Computed values

At the r2SCAN+rVV10 level, C12H8CdI2N4O (P21) shows an elastic constant C11 of 15.1 GPa, an elastic constant C12 of 9.5 GPa, an elastic constant C13 of 5.9 GPa, an elastic constant C22 of 16.8 GPa, an elastic constant C23 of 13.2 GPa and an elastic constant C33 of 39.4 GPa.
According to r2SCAN+rVV10, TaTi₃Te₈ (R-3m) has an elastic constant C11 of 84.7 GPa, an elastic constant C12 of 20.0 GPa, an elastic constant C13 of 11.1 GPa, an elastic constant C33 of 40.9 GPa, an elastic constant C44 of 8.3 GPa and an elastic constant C14 of 0.2 GPa.
According to r²SCAN, Rh₄TaSc₃ (P4/mmm) has an elastic constant C11 of 212 GPa, an elastic constant C12 of 91.4 GPa, an elastic constant C13 of 119 GPa, an elastic constant C33 of 197 GPa, an elastic constant C44 of 60.2 GPa and an elastic constant C66 of 51.9 GPa.
At the r²SCAN level, cesium magnesium ferrocyanide (Fm-3m) shows an elastic constant C11 of 120 GPa, an elastic constant C12 of 22.0 GPa and an elastic constant C44 of 7.5 GPa.